Simulation summary

Ba2SrMg (P4/mmm, tetragonal) by DFT-PBEsol => cell volume V (Z = 1) 191.3 Å³, volume per atom 47.83 Å³
Ba2Ca2P2O (I4/mmm, tetragonal) by SCAN => cell volume V 360.0 Å³, number of formula units Z 2
strontium hexafluorogermanate (R-3m, rhombohedral) by SOGGA => cell volume V (hexagonal axes, 24 atoms) 297.9 Å³, volume per atom 12.41 Å³
AgAu3In (C2/c, monoclinic) by DFT-PBEsol => cell volume V (20 atoms) 353.1 Å³
AgHgZnInSeS3 (Pc, monoclinic) by DFT (r2SCAN) => cell volume V 390.1 Å³, number of atoms in the cell 16, volume per atom 24.38 Å³
Nb4NiBi2 (I4/mcm, tetragonal) by revTPSS => cell volume V 542.1 Å³, number of atoms in the cell 28
NiVO4 (C2/m) by DFT (r2SCAN) => cell volume V 262.6 Å³, number of atoms in the cell 24
germanium selenide (P6_3mc, hexagonal) by DFT (LDA) => cell volume V 106.2 Å³, number of atoms in the cell 4, volume per atom 26.55 Å³
orthorhombic dimolybdenum carbide by hybrid DFT (HSE06) => cell volume V 145.9 Å³, number of formula units Z 4
PbFCl-type barium hydride chloride by MACE-MPA-0 (machine-learned potential) => cell volume V 141.9 Å³, number of atoms in the cell 6, volume per atom 23.65 Å³
CmBr2 (P6_3/mmc, hexagonal) by r²SCAN+rVV10 => cell volume V (6 atoms) 182.1 Å³
yttrium titanium tantalate (P-31c, trigonal) by SevenNet-l3i5 (machine-learned potential) => cell volume V 230.0 Å³, number of formula units Z 2
FeAg8 (I4/mmm, tetragonal) by SevenNet-0 (machine-learned potential) => cell volume V (18 atoms) 317.7 Å³, volume per atom 17.65 Å³
TaNbC2 (Cm) by DFT-PBE => cell volume V 269.2 Å³, number of formula units Z 6
RbCuTe (P6_3/mmc, hexagonal) by r²SCAN+rVV10 => cell volume V 181.2 Å³, number of atoms in the cell 6
wolframite-type magnesium molybdate by DFT (r2SCAN) => cell volume V 130.6 Å³, number of formula units Z 2
Li2RuBr6 (R-3) by r²SCAN+rVV10 => cell volume V (hexagonal axes, Z = 3) 657.0 Å³
Zr2Nb2C3 (R-3m) by MACE-MPA-0 (machine-learned potential) => cell volume V (hexagonal axes, Z = 3) 288.8 Å³, volume per atom 13.75 Å³
Ba2VSbO6 (P4/mmm, tetragonal) by DFT-PBEsol => cell volume V 133.9 Å³, number of atoms in the cell 10
NbW2Mo3S6Se6 (P-62m, hexagonal) by rev-vdW-DF2 => cell volume V 347.1 Å³, number of formula units Z 1
Nb2Ti2BiSb (I4mm, tetragonal) by r²SCAN-L => cell volume V (12 atoms) 250.5 Å³
LaErAg2Si2 (P-3m1, trigonal) by DFT-PBEsol => cell volume V 127.6 Å³, number of atoms in the cell 6
rock-salt scandium nitride by SevenNet-l3i5 (machine-learned potential) => cell volume V (8 atoms) 91.78 Å³
BaAu2P2 (P2_1/m, monoclinic) by DFT (r2SCAN) (remark: doubtful: this method may have relaxed the cell to another structure than the given one) => cell volume V (10 atoms) 215.1 Å³